Task: estimate the LDA result for AgZnInTe₃ in Cm.
Answer: conventional cell volume (Z = 2) 363.3 Å³

Task: estimate the PBEsol result for TlSeO₃F in P2₁/m.
Answer: conventional cell volume 194.3 Å³ and number of atoms in the cell 12

Q: What does PBE+D3(BJ) give for NaH₄N₃C₃O₄ in P1̄?
A: The conventional cell volume is 296.0 Å³ and the number of formula units Z is 2.

Q: What does r2SCAN give for L10 AuPd in P4/mmm?
A: The conventional cell volume (Z = 1) is 32.56 Å³.

Q: What does r²SCAN+rVV10 give for RbTl₄Br₅ in Immm?
A: The conventional cell volume (20 atoms) is 734.4 Å³.

Task: estimate the PET-OMat-S (machine-learned potential) result for Sn₃GeCSi₇ in Cm.
Answer: conventional cell volume 515.2 Å³ and number of formula units Z 2

Q: What does PBEsol give for Li₂I₃ in R3̄c?
A: The conventional cell volume (hexagonal axes) is 855.1 Å³ and the number of atoms in the cell is 30.

Q: What does r2SCAN give for orthorhombic Cu2GeSe3 in Imm2?
A: The conventional cell volume is 258.8 Å³ and the number of formula units Z is 2.

Task: estimate the r2SCAN result for Au₄Si in I4̄2m.
Answer: conventional cell volume 180.2 Å³, number of formula units Z 2 and volume per atom 18.02 Å³

Q: What does PBEsol give for IrTe₅ in C2/m?
A: The conventional cell volume (Z = 2) is 332.2 Å³.

Q: What does PBEsol give for Co₅Ni₃Ag₂ in Amm2?
A: The conventional cell volume (20 atoms) is 234.8 Å³.

Q: What does r²SCAN+rVV10 give for BaPdCl₆ in C2/c?
A: The conventional cell volume (Z = 4) is 849.9 Å³.

Q: What does r²SCAN+D3 give for Zn₃P₂S₈ in P4̄n2?
A: The conventional cell volume is 543.7 Å³ and the number of formula units Z is 2.

Q: What does SevenNet-0 (machine-learned potential) give for HfWVC₂ in R3m?
A: The conventional cell volume (hexagonal axes) is 183.6 Å³ and the number of atoms in the cell is 15.

Task: estimate the PBE result for fluorite-type AuGa₂.
Answer: conventional cell volume 239.4 Å³, number of atoms in the cell 12 and volume per atom 19.95 Å³

Q: What does r2SCAN give for Ba₄OF₆ in P4₂/nmc?
A: The conventional cell volume (22 atoms) is 473.7 Å³.

Task: estimate the mBEEF result for Ti₄CoHg in P4/mmm.
Answer: conventional cell volume 96.72 Å³, number of formula units Z 1 and volume per atom 16.12 Å³

Task: estimate the GAM result for Hf₃ScP₂ in P4̄m2.
Answer: conventional cell volume (Z = 1) 102.1 Å³

Task: estimate the r2SCAN result for Ti6MoCo5 in Immm.
Answer: conventional cell volume 328.3 Å³, number of atoms in the cell 24 and volume per atom 13.68 Å³

Q: What does r2SCAN give for CuZn2O3 in C2/c?
A: The conventional cell volume (24 atoms) is 265.7 Å³ and the volume per atom is 11.07 Å³.

Task: estimate the PBEsol result for TiRuNiAl in F-43m.
Answer: conventional cell volume (Z = 4) 209.2 Å³

Task: estimate the PET-OMAD-S (machine-learned potential) result for InAlNSb in P3m1.
Answer: conventional cell volume (Z = 1) 85.57 Å³

Q: What does PBEsol give for Cd₅ZnS₄Se₂ in Pmm2?
A: The conventional cell volume is 298.6 Å³ and the number of atoms in the cell is 12.

Q: What does PET-OMat-S (machine-learned potential) give for Sn₃Ge₃Se₃STe₂ in Cm?
A: The conventional cell volume is 657.8 Å³ and the number of formula units Z is 2.

Task: estimate the r2SCAN result for Sr2LaF8 in Immm.
Answer: conventional cell volume (Z = 2) 304.0 Å³

Q: What does PBEsol give for K₂ZnSe₂ in Immm?
A: The conventional cell volume (10 atoms) is 276.1 Å³.

Task: estimate the HSE06 result for BaBiPdNbO6 in R3.
Answer: conventional cell volume (hexagonal axes, Z = 3) 432.9 Å³ and volume per atom 14.43 Å³

Task: estimate the r²SCAN+rVV10 result for chalcopyrite TlCuSe₂.
Answer: conventional cell volume (Z = 4) 404.0 Å³ and volume per atom 25.25 Å³

Q: What does r2SCAN give for LaCu4Pd in F-43m?
A: The conventional cell volume is 369.0 Å³ and the number of formula units Z is 4.

Task: estimate the PET-OMat-S (machine-learned potential) result for Hf4AsN2S in P-6m2.
Answer: conventional cell volume 119.5 Å³ and number of atoms in the cell 8

Task: estimate the r2SCAN result for TaRuNiAl in P4mm.
Answer: conventional cell volume (Z = 1) 55.69 Å³

Task: estimate the LDA result for Pb₄SSeTe₂ in Fmmm.
Answer: conventional cell volume 1848 Å³, number of formula units Z 8 and volume per atom 28.88 Å³